Simulation summary

| Compound | Symmetry | Theory | Remark | Net moment per formula unit [μB] |
|---|---|---|---|---|
| tetragonal Cs2IrClBr5 | I4mm, tetragonal | r2SCAN | another spin order may be lower | 1.00 |
| triclinic Tl5BiO4 | P-1, triclinic | r2SCAN | - | 0.00 |
| monoclinic RbTl2RuF8 | P2/m, monoclinic | r2SCAN | - | 0.00 |
| NbMnRuGa | F-43m | OFR2 | other calculations of this phase find no net moment | 0.94 |
| monoclinic ZrSeS | P21/m, monoclinic | r2SCAN+rVV10 | - | 0.00 |
| orthorhombic Pd3B | Pnma, orthorhombic | r2SCAN | - | 0.00 |
| monoclinic CaB2O4 (calcium metaborate) | P21/c, monoclinic | r2SCAN | - | 0.00 |
| B2 ScZn | Pm-3m, cubic | PBE | - | 0.00 |
| monoclinic Ac2CrMoO6 | P21/c, monoclinic | r2SCAN+U | - | 0.00 |
| tetragonal BeCoO2 | P41212, tetragonal | r2SCAN+U | - | 0.00 |
| AlNb3O6 | P63/mcm | PBEsol | - | 0.00 |
| NbW3O8 | Pmmm | r2SCAN+U | the magnetic order is undecided | 7.00 |